Compound; Method; Highest polar longitudinal frequency [cm-1]
monoclinic magnesium pyroborate; r²SCAN; 1571